{"compound": "trigonal LaAl₂Si₂", "space_group": "P3̄m1", "method": "PBEsol", "net magnetic moment per formula unit [μB]": 0.00}
{"compound": "orthorhombic HoSc₇Se₂", "space_group": "Pma2", "method": "r2SCAN", "remark": "4f moments left out; the magnetic order is undecided", "net magnetic moment per formula unit [μB]": 0.00}
{"compound": "BaCrSe3", "space_group": "P-1", "method": "r²SCAN+rVV10", "net magnetic moment per formula unit [μB]": 0.00}
{"compound": "tetragonal AuTl₂", "space_group": "I4/mcm", "method": "r2SCAN", "net magnetic moment per formula unit [μB]": 0.00}
{"compound": "trigonal InGeSbO₆", "space_group": "P321", "method": "r²SCAN+rVV10", "net magnetic moment per formula unit [μB]": 0.00}
{"compound": "cubic Sr₃SnSe₄", "space_group": "Pm3̄m", "method": "r²SCAN+rVV10", "net magnetic moment per formula unit [μB]": 0.00}
{"compound": "rhombohedral LiFeSn₂O₆", "space_group": "R3", "method": "LDA+U", "remark": "another spin order may be lower", "net magnetic moment per formula unit [μB]": 5.0}
{"compound": "tetragonal TiNi₆Zn", "space_group": "P4/mmm", "method": "r2SCAN", "net magnetic moment per formula unit [μB]": 1.31}
{"compound": "cubic ScRu₂Sb", "space_group": "Fm3̄m", "method": "r²SCAN+rVV10", "net magnetic moment per formula unit [μB]": 0.00}
{"compound": "CeCu2Sn2", "space_group": "I4/mmm", "method": "MS1", "remark": "another spin order may be lower", "net magnetic moment per formula unit [μB]": 1.02}
{"compound": "triclinic MnC₁₂N₄H₈Se₂Cl₂", "space_group": "P1̄", "method": "r²SCAN+rVV10", "net magnetic moment per formula unit [μB]": 0.00}
{"compound": "monoclinic NiPd₄Au₆", "space_group": "C2/m", "method": "OFR2", "remark": "the magnetic order is undecided", "net magnetic moment per formula unit [μB]": 0.00}
{"compound": "monoclinic Sr₂CdIrO₆", "space_group": "P2₁/c", "method": "r2SCAN", "net magnetic moment per formula unit [μB]": 0.00}
{"compound": "monoclinic CoPtGa₂Te₆", "space_group": "Pm", "method": "r²SCAN+rVV10", "net magnetic moment per formula unit [μB]": 0.00}
{"compound": "tetragonal KBa₃Sn₂TaO₁₀", "space_group": "P4/nmm", "method": "r2SCAN", "net magnetic moment per formula unit [μB]": 0.00}
{"compound": "cubic caesium dodecaborate", "space_group": "Fm3̄", "method": "r2SCAN", "net magnetic moment per formula unit [μB]": 0.00}